dhcp iron monohydride (P6₃/mmc) by DFT-r2SCAN => volume of the unit cell (8 atoms) 54.80 Å³